Calculated properties

Formula  Space group  Method  ωp,a [eV]  Plasma frequency for light polarized along b [eV]  Plasma frequency ωp along c [eV]  max. eigenvalue of the ωp tensor [eV]
Al2GaMg  #123  r2SCAN+rVV10  9.69  9.69  9.79  9.79